{"formula": "monoclinic InSb₂S₄Cl", "sg": "C2/m", "case": "V_S center, 4i site at (0.04, 0, 0.22), under the growth conditions most favorable for the defect", "xc": "r²SCAN+rVV10 with HSE06 band edges", "remark": "further charges may be stable", "E_form (E_F at midgap) [eV]": 0.97}
{"formula": "hexagonal Ca₄Mn₃O₃(BO₃)₃(CO₃)", "sg": "P6₃", "xc": "r²SCAN+U and HSE06", "highest polar LO phonon frequency [cm-1]": 1529}
{"formula": "hexagonal La₆CuIn₂", "sg": "P-62m", "xc": "r²SCAN", "N(E_F) [per eV per atom]": 0.91}
{"formula": "trigonal RbLi₂ScSb₂", "sg": "P-3m1", "xc": "HSE", "theoretical bandgap energy [eV]": 0.96}
{"formula": "hexagonal Ti₄GeN₃", "sg": "P6₃/mmc", "xc": "r²SCAN", "interband contribution to ε_2 at 0.5 eV": 46, "interband contribution to ε_2 at 0.75 eV": 50, "interband contribution to ε_2 at 1 eV": 46, "interband contribution to ε_2 at 1.25 eV": 39, "interband contribution to ε_2 at 1.5 eV": 34, "interband contribution to ε_2 at 2 eV": 23}
{"formula": "trigonal PbInVCl₆", "sg": "P312", "xc": "r²SCAN+U+rVV10 shifted to the HSE06 gap", "long-wavelength index of refraction": 2.00, "optical dielectric constant": 4.00, "optical constant n at 589 nm": 2.08, "Δn (long-wavelength limit)": 0.076, "birefringence at a wavelength of 589 nm": 0.009, "photon energy at which the direct absorption coefficient reaches 1 μm⁻¹ [eV]": 1.85}
{"formula": "monoclinic Ag₂CuIn₄", "sg": "C2/m", "case": "(110) slab, t_film = 12.2 Å", "xc": "HSE", "theoretical bandgap energy [eV]": 0.00}
{"formula": "weberite Na₂MgInF₇", "xc": "r²SCAN", "magnitude of e²qQ/h at the In site [MHz]": 140, "highest nuclear quadrupole resonance frequency of indium [MHz]": 22.3}
{"formula": "monoclinic La₅Pd₅Au₂", "sg": "C2/m", "xc": "r²SCAN", "number of electrons in occupied 5d states per Au atom": 9.6, "occupied Au 5d band centre relative to E_F [eV]": -5.13}
{"formula": "tetragonal Sc₂InN₃", "sg": "I4/mmm", "case": "10 GPa", "xc": "optB88-vdW", "theoretical bandgap energy [eV]": 0.52}
{"formula": "monoclinic Sm₃OSF₅", "sg": "Pm", "xc": "r²SCAN", "number of electrons in occupied 2p states per F atom": 5.5, "VBM-referenced center of mass of the occupied F 2p partial DOS [eV]": -4.52}
{"formula": "orthorhombic La₂SnSi₂", "sg": "Cmmm", "xc": "r²SCAN", "Fermi-level density of states g(E_F) in the presence of SOC [per eV per atom]": 0.56}
{"formula": "Ba2CaSeO6", "sg": "Fm-3m", "xc": "HSE06+BSE", "E_b^exc of the direct-exciton ground state [eV]": 0.985, "n(589 nm) with excitonic effects": 2.008}
{"formula": "Ni3GaTe2", "sg": "P63/mmc", "xc": "r²SCAN+rVV10", "mean atomic volume [Å³/atom]": 18.1}
{"formula": "rhombohedral Sr₄Bi₂S₇", "sg": "R-3m", "case": "V_S× center, in the sulfur-rich limit", "xc": "HSE06+D3", "formation enthalpy [eV]": 2.16}
{"formula": "monoclinic GePbSi₂C₃Sn", "sg": "Cm", "xc": "GGA-PBEsol", "remark": "without LO-TO splitting", "highest phonon wavenumber at q = 0 (without LO–TO splitting) [cm-1]": 732}
{"formula": "rhombohedral Sc₂SeP", "sg": "R-3m", "xc": "DFT-LDA", "formation energy from the elements [eV/atom]": -1.80}
{"formula": "tetragonal USn₃", "sg": "P4/mmm", "case": "(110) in-plane biaxial strain of +3%", "xc": "r²SCAN", "net magnetic moment μ [μB per atom]": 0.00}
{"formula": "monoclinic Sr₂GdWO₆", "sg": "C2/m", "xc": "r²SCAN+U", "Curie–Weiss temperature [K]": -5.7}
{"formula": "FeCoAl2", "sg": "P4/mmm", "xc": "GGA-PBEsol", "bulk modulus K [GPa]": 192}
{"formula": "tetragonal TaPd", "sg": "P4/mmm", "case": "(110) slab, t_film = 3.9 Å", "xc": "r²SCAN+SOC", "electronic density of states near the Fermi level (within about 0.2 eV) [states/eV per atom]": 0.963}
{"formula": "tetragonal CaPt₂Zn₄", "sg": "P4₂/mnm", "xc": "r²SCAN", "Fermi-level density of states g(E_F) in the presence of SOC [per eV per atom]": 0.29, "E_coh (SOC) [eV/atom]": 3.24}
{"formula": "monoclinic MgHfNb₂N₄", "sg": "P2/m", "xc": "r²SCAN", "elastic stiffness C46 [GPa]": 56.7}
{"formula": "Nd3Ni13B2", "sg": "P6/mmm", "xc": "revTPSS", "remark": "4f moments left out", "site-resolved spin magnetic moment of Ni [Bohr magnetons]": 0.33}